crystal, symmetry, functional, undoped Seebeck coefficient (900 K) [μV/K]
Cu1 S1 Se2 Sr1 Y1, Cmcm, r²SCAN+SOC, -336